Simulation summary

Formula & Space group & Functional & Volume of the unit cell (hexagonal axes, 9 atoms) [Å³] & Volume per atom [Å³] \\
\hline
rhombohedral AlSCl & R3m, rhombohedral & r2SCAN+rVV10 & 206.5 & 22.95 \\